According to DFT (LDA), rhombohedral CdIn4Bi4S [R3m, #160] has a calculated E_gap of 0.00 eV.
At the WC level, orthorhombic LaTaN2O [Pmc21, #26] shows a formation energy per atom of -2.09 eV atom⁻¹.
According to r2SCAN with spin–orbit coupling, Ag2Zn2TeO6 [C2/m] (remark: The undoped crystal's own electrons and holes change the coefficient by 10 μV/K or more up to 10¹⁸ per cm³ at 900 K, and the second set's often at heavier doping and lower temperature too. Those values hang on the gap, and on giving electrons and holes the same relaxation time. r2SCAN usually makes a gap too narrow. HSE06 gives these bands a gap of 2.12 eV) has a σ/τ (undoped, 600 K) of 0.00016 ×10¹⁸ per Ω m s and a σ/τ (undoped, 900 K) of 0.0097 ×10¹⁸ per Ω m s.
At the r2SCAN+U shifted to the HSE06 gap level, monoclinic Sr2MnMoO6 [C2/c, #15] shows a n∞ of 2.31, an ε∞ of 5.36, an optical constant n at 589 nm of 2.75, a birefringence in the long-wavelength limit of 0.046, a birefringence at a wavelength of 589 nm of 0.342 and a direct absorption edge (α = 1 μm⁻¹) of 1.96 eV.
At the DFT (r2SCAN) level, monoclinic Hf2Ta4C3As3 [C2/c, #15] shows an average volume per atom of 14.6 Å^3/atom.
According to DFT (LDA), monoclinic Mg2PbHg9S6Te6 [Cm, #8] (remark: doubtful: it includes the strain energy of another functional's geometry) has a formation energy per atom of -0.26 eV atom⁻¹.
According to DFT (r2SCAN), CaMgRuH6 [F-43m] has an E_above_hull of 19 meV/atom, an E_coh of 3.22 eV atom⁻¹ and a mass density of 3.46 g/cm³.
According to PET-MAD-S 1.6+D3(BJ) (machine-learned potential), hexagonal Sr6Ca6SnSi5 [P-6, #174] (-0.75% (0001) biaxial strain) has a strain energy Es of 0.873 meV/atom and an average of the two in-plane principal stresses (tension taken as positive) of -0.626 GPa.
At the DFT (r2SCAN) level, tetragonal V5RhGe2 [P-4m2, #115] shows a K0 of 210 GPa.
At the r2SCAN+rVV10 level, a calcium(111) coating on strontium fluoride (111) shows an interlayer distance at the interface of 2.29 Å.
At the r2SCAN+rVV10 level, monoclinic Hf4SiTe5 [C2/m, #12] shows an ε″ (interband, 3 eV) of 8.4 and an ε″ (interband, 5 eV) of 11.
According to r2SCAN with spin–orbit coupling, hole-type charge carriers in orthorhombic Rb2CuTaS4 [Fddd, #70] has a 300 K Seebeck coefficient when doped to 1e+18 carriers per cubic centimeter of 722 μV K⁻¹, a 300 K Seebeck coefficient when doped to 1e+19 carriers per cubic centimeter of 523 μV K⁻¹, a 300 K Seebeck coefficient when doped to 1e+20 carriers per cubic centimeter of 326 μV K⁻¹ and a 300 K Seebeck coefficient when doped to 1e+21 carriers per cubic centimeter of 135 μV K⁻¹.
At the r2SCAN+rVV10 level, monoclinic BiP [C2/m, #12] shows an ε″ (interband, 3 eV) of 15 and an ε″ (interband, 5 eV) of 8.1.
According to r2SCAN+rVV10 with HSE06 band edges, a S antisite on the Sn site (SSn) in monoclinic Pt2SnS6 [C2/m, #12] (growth conditions giving the lowest defect formation energy) (remark: further charges may be stable) has a formation energy for EF in the middle of the band gap of 1.75 eV.
According to rev-vdW-DF2, monoclinic NiS2F2 [C2/m, #12] has a formation energy per atom of -0.86 eV atom⁻¹.
At the r2SCAN+rVV10 level, the Mössbauer hyperfine parameters of 119Sn in rhombohedral Na3La3SnS8 [R-3m, #166] shows a Sn isomer shift relative to CaSnO3 or SnO2 of 1.07 mm/s, a Sn Mössbauer ΔEQ of 0.10 mm/s, an EFG Vzz (Sn) of -1.21 ×10²¹ V/m² and an EFG asymmetry parameter η at the Sn site of 0.00.
According to DFT (r2SCAN), rhombohedral Fr2RbAmF6 [R-3m, #166] has an EFG Vzz (F) of 0.46 ×10²¹ V/m² and an EFG asymmetry parameter η at the F site of 0.32.
At the r2SCAN+rVV10 level, Ba2BiFeS5 [Pnma] shows an occupied Fe 3d band centre relative to the VBM of -3.66 eV, a S 3p electron count per atom (filled states) of 5.0 and an occupied S 3p band centre relative to the VBM of -1.99 eV.
According to AM05, monoclinic ZnN6 [C2, #5] has an electron effective mass of 1.81 m_e.
At the DFT (r2SCAN) level, TaNb4S8 [P63/mmc] shows a calculated band gap in the presence of spin-orbit coupling of 0.00 eV.
According to r2SCAN+rVV10, amorphous (Zr0.87Hf0.13)O2 (remark: a learned potential made the glass) has a harmonic lattice specific heat CV at 100 K of 0.163 kJ/(kg K), a harmonic lattice specific heat CV at 150 K of 0.257 kJ/(kg K), a harmonic lattice specific heat CV at 200 K of 0.331 kJ/(kg K), a harmonic lattice specific heat CV at 250 K of 0.384 kJ/(kg K), a harmonic lattice specific heat CV at 300 K of 0.423 kJ/(kg K) and a harmonic lattice specific heat CV at 400 K of 0.471 kJ/(kg K).
At the DFT (r2SCAN) level, orthorhombic Ca6MgGa5 [Cmmm, #65] (remark: metallic, and in good metals electrons carry most of the heat) shows a K/G of 1.72, a longitudinal sound velocity of 4.52 km s⁻¹, a transverse sound velocity of 2.58 km s⁻¹, an average acoustic velocity of 2.87 km s⁻¹, a θD of 292 K and a lower limit of lattice thermal conductivity of 0.63 W/(m K).
At the DFT (r2SCAN) level, tetragonal Sr15Ca4Mg [P4/mmm, #123] shows an average atomic basin volume of strontium from Bader analysis of 42.7 Å³, an average atomic basin volume of calcium from Bader analysis of 79.6 Å³ and an average atomic basin volume of magnesium from Bader analysis of 75.3 Å³.
At the r2SCAN+rVV10 level, Ba3SmInS6 [R-3c] shows a modulus of elasticity in shear of 30.8 GPa, a Young's modulus of elasticity of 77.8 GPa, a lateral contraction ratio ν of 0.26, a mass density of 4.90 g/cm³, a bulk modulus −V(∂P/∂V) of 54.1 GPa and an A^U of 0.19.
At the r2SCAN+rVV10 level, LiRaSb [P63/mmc] shows an electron effective mass of 0.33 m_e.
According to DFT (r2SCAN), hexagonal Y2RuAl3 [P63/mmc, #194] has a product of resistivity and electron mean free path along the least favourable axis of 36.4 ×10⁻¹⁶ Ω m².
According to DFT (r2SCAN), tetragonal Ti3Ru2Ag [P4/mmm, #123] has a Ti 3d partial density of states at the Fermi level per eV per Ti atom of 0.94, a Ru 4d partial density of states at the Fermi level per eV per Ru atom of 0.23 and an Ag 4d partial density of states at the Fermi level per eV per Ag atom of 0.11.
At the DFT (PBEsol) level, tetragonal NpAsTe [P4/nmm, #129] shows a unit-cell parameter a of 4.056 Å, a unit cell dimension c of 8.683 Å, a mass density of 10.22 g/cm³, an average nearest-neighbour interatomic distance of 2.964 Å and a shortest interatomic distance of 2.868 Å. Experimentally, it has a = 4.23, c = 8.982 Å (ZrSiS type).
According to r2SCAN+rVV10 with HSE06 band edges, trigonal germanium dioxide (10-10) on a Zr3GeO8(101) substrate has a valence band offset ΔEv (positive if lower in the substrate) of -0.597 eV and a conduction band offset ΔEc (positive if lower in the substrate) of -0.880 eV.
According to DFT (r2SCAN), orthorhombic Cr6BC3 [Amm2, #38] (remark: metallic, and in good metals electrons carry most of the heat) has a K/G of 1.34, a longitudinal sound velocity of 8.11 km s⁻¹, a transverse sound velocity of 4.96 km s⁻¹, an average acoustic velocity of 5.48 km s⁻¹, a θD of 778 K and a lower limit of lattice thermal conductivity of 2.3 W/(m K).
At the OFR2 level, orthorhombic FeCo3B4 [Cmc21, #36] (remark: doubtful: it includes the strain energy of another functional's geometry) shows a formation energy per atom of -0.37 eV atom⁻¹.
According to DFT (LDA), rhombohedral ZnSnAsSb [R3m, #160] has a calculated E_gap of 0.00 eV.